Computed values

Tl3SbO3 [R3m] | PBEsol | unit cell volume (hexagonal axes): 431.0 Å³ | number of formula units Z: 3
LaNi₂Si [R-3m, No. 166] | PBE | unit cell volume (hexagonal axes): 213.7 Å³ | number of formula units Z: 3
ZnPb₃Se₂Te₂ [R3m, No. 160] | GFN1-xTB (tight binding) | unit cell volume (hexagonal axes): 648.4 Å³ | number of atoms in the cell: 24 | volume per atom: 27.01 Å³
Cu₂Fe₂WS₅ [P-1, No. 2] | r²SCAN+rVV10 | unit cell volume (80 atoms): 1370 Å³
Cu₈TeSe₃S₄ [P1, No. 1] | PBEsol | unit cell volume: 287.5 Å³ | number of atoms in the cell: 16 | volume per atom: 17.97 Å³
KRb₂TeF [P4/mmm, No. 123] | PBEsol+D3 | unit cell volume: 154.3 Å³ | number of formula units Z: 1
Ag₂In₂Se₃S [C2, No. 5] | r²SCAN | unit cell volume: 433.7 Å³ | number of formula units Z: 2
Cu₂ZnO₄ [P3m1, No. 156] | r²SCAN | unit cell volume (42 atoms): 425.0 Å³
Sr₂MnGaO₅ [Ima2, No. 46] | r²SCAN | unit cell volume (36 atoms): 478.4 Å³ | volume per atom: 13.29 Å³
GaAlPSb [P3m1, No. 156] | PBEsol | unit cell volume (4 atoms): 97.63 Å³
Ca₅Se₄Te [Immm, No. 71] | PET-OMat-S+D3(BJ) (machine-learned potential) | unit cell volume (20 atoms): 530.9 Å³
TiTc2Ga [Fm-3m] | r²SCAN | unit cell volume (Z = 4): 229.9 Å³
LaCu₂Ga₂ [P4/nmm, No. 129] | r²SCAN | unit cell volume: 183.0 Å³ | number of formula units Z: 2
CuPS [Pnma, No. 62] | r²SCAN | unit cell volume (Z = 4): 207.6 Å³
β-SnF₂ [P2₁2₁2₁, No. 19] | PBEsol | unit cell volume: 209.4 Å³ | number of formula units Z: 4
Nb₂AlC MAX phase | r²SCAN | unit cell volume (Z = 2): 116.4 Å³